[r2SCAN] Sc2Co3Pt intermetallic (P6_3/mmc, hexagonal): M_tot = 3.45 μB per formula unit